Simulation summary

[DFT (r2SCAN)] LaPtCuSn2 [I-4m2]: magnitude of e²qQ/h at the Cu site = 4.16 MHz, highest Cu NQR frequency = 2.08 MHz, EFG Vzz (Sn) = 10.5 ×10²¹ V/m², Sn quadrupolar asymmetry parameter ηQ = 0.49
[the Boltzmann equation for a metal (r2SCAN, scaled by Ziman's formula, with PBEsol's spin-orbit correction)] Nb₂WSi₂ [No. 127], spin-orbit: if heavy: r2SCAN Ziman electron-phonon resistivity at 77 K, SOC-corrected where applicable = 5.85 micro-ohm cm
[r2SCAN+rVV10] Tl₃Y₂PuS₆ [No. 12]: ΔE_hull = 0.0 meV/atom, cohesive energy = 4.82 eV atom⁻¹, crystallographic density Dx = 6.50 g/cm³, formation energy with SOC = -1.618 eV atom⁻¹
[DFT (r2SCAN)] Tl2LiAlH6 [Fm-3m]: calculated direct gap Eg,dir = 2.015 eV
[r2SCAN+U] V4Mo2O13 [P1]: total magnetic moment per atom = 0.32 μ_B/atom
[DFT (r2SCAN)] YW₃B₄ [No. 25]: density of states at the Fermi level = 0.31 per eV per atom
[hybrid DFT (HSE06)] Ba₂(PO₄)I [No. 14]: electronic part of the relative permittivity (εel) = 2.95, RI = 1.72, birefringence Δn = 0.043, sub-bandgap reflectance = 0.070, high-frequency polarizability α∞ = 17.0 Å³ per formula unit
[r2SCAN+rVV10] PdHBr₄ [No. 15]: Pd 4d orbital occupancy per atom = 8.7, palladium 4d band centre (filled states only, Fermi level at zero) = -3.56 eV, H 1s orbital occupancy per atom = 0.6, hydrogen 1s band centre (filled states only, Fermi level at zero) = -6.19 eV, Br 4p orbital occupancy per atom = 5.2, bromine 4p band centre (filled states only, Fermi level at zero) = -2.84 eV
[hybrid DFT (HSE06)] substitutional Pb on Ge or Si sites at the Si₀.₅Ge₀.₅/Ge(001) interface, 1.55×10¹⁴ per cm² (remark: the alloy is an ordered stand-in): energy change on moving the impurity from bulk germanium to the interface = -0.02 eV, segregation energy E_seg from the Si₀.₅Ge₀.₅ interior = -0.04 eV, transfer energy from bulk Ge to bulk Si₀.₅Ge₀.₅ = 0.02 eV, change in ΔEv and ΔEc (Si₀.₅Ge₀.₅ − Ge) = 0.00 eV
[r2SCAN+rVV10] Pmmn Cu3Al(100) on Pnma PbCl2(001) (remark: this method failed a lab check: work of separation): interface separation energy = 0.49 J/m²
[DFT (r2SCAN)] Ca₂Pd₃AgAs₄ [No. 115], neutral silver self-interstitial (Agᵢ), 40-atom cell, from the pure elements: defect formation energy = 1.68 eV
[DFT (r2SCAN)] Ca₂RuInN [No. 123]: interband part of Im ε(ω) at a photon energy of 0.5 eV = 23, interband part of Im ε(ω) at a photon energy of 0.75 eV = 54, interband part of Im ε(ω) at a photon energy of 1 eV = 35, interband part of Im ε(ω) at a photon energy of 1.25 eV = 28, interband part of Im ε(ω) at a photon energy of 1.5 eV = 29, interband part of Im ε(ω) at a photon energy of 2 eV = 16
[r2SCAN+SOC] YSiGe [No. 119], 1 + 1 superlattice: N(E) within ~0.4 eV of EF = 0.341 states/eV per atom
[r2SCAN+rVV10] ordered GeSe₀.₈₇₅S₀.₁₂₅ [No. 2], at 600 K: 50% quantile of the κL-weighted phonon frequency distribution = 39 cm⁻¹, 90% quantile of the κL-weighted phonon frequency distribution = 88 cm⁻¹
[r2SCAN + spin-orbit coupling] monoclinic Ba₂BiSbO₆, negative charge carriers (e⁻): Seebeck coefficient at 300 K and a carrier concentration of 1e+18 cm⁻³ = -444 uV/K, Seebeck coefficient at 300 K and a carrier concentration of 1e+19 cm⁻³ = -254 uV/K, Seebeck coefficient at 300 K and a carrier concentration of 1e+20 cm⁻³ = -114 uV/K, Seebeck coefficient at 300 K and a carrier concentration of 1e+21 cm⁻³ = -40 uV/K
[DFT (r2SCAN)] BaSm2Ti3O10 [Cmcm]: EFG Vzz (Ba) = -17.5 ×10²¹ V/m², Ba quadrupolar asymmetry parameter ηQ = 0.21, magnitude of e²qQ/h at the Ba site = 99.6 MHz, highest Ba NQR frequency = 50.2 MHz
[DFT (PBEsol)] GaTaO₄ (gallium tantalate) [No. 216]: lowest zone-center optical phonon frequency (negative if imaginary) = 27.89 cm⁻¹, one-third of the trace of the high-frequency dielectric tensor = 2.348, long-wavelength index of refraction (isotropic average) = 1.532, birefringence (ne − no) = 0.000
[DFT (r2SCAN)] Sc₂MnZn₃ [No. 194]: volume-normalised absorption cross-section of a small spherical particle in water over 400–700 nm = 23 μm²/μm³, volume-normalised absorption cross-section of a small spherical particle in water over 700–1350 nm = 5.5 μm²/μm³
[r2SCAN+U] KNaNpBr6 [P-31c]: magnitude of the Np spin magnetic moment with spin-orbit coupling = 2.84 Bohr magnetons, total spin moment (SOC included) = 2.88 μB per formula unit
[DFT (r2SCAN)] La₂Au₅Ge₃ [No. 72]: crystallographic density Dx = 11.56 g/cm³, energy relative to the most stable decomposition products = 8 meV/atom, cohesive energy = 4.29 eV atom⁻¹, electronic density of states at the Fermi level N(EF) = 0.40 per eV per atom
[DFT (r2SCAN)] SrHfWO6 [P-31c], at 600 K: third-order force as a percentage of the second-order force for classical thermal displacements = 21, percent of heat-carrying phonon scattering due to four-phonon processes = 12, 100 × κC/(κP + κC) = 23
[r2SCAN shifted to the HSE06 gap] BaGaF₅ [No. 19]: long-wavelength index of refraction = 1.51, electronic part of the relative permittivity (εel) = 2.28, 589 nm refractive index = 1.52, static electronic birefringence = 0.011, Δn(589 nm) = 0.012, V-number = 100
[r2SCAN+rVV10] YAcSe₃ [No. 63], (130) surface plane: surface energy per unit area = 0.68 J/m²
[DFT (r2SCAN)] BiBSe₃O₉ [No. 14]: average Bader volume of Bi = 17.1 Å^3, average Bader volume of B = 1.2 Å^3, average Bader volume of Se = 14.5 Å^3, average Bader volume of O = 14.2 Å^3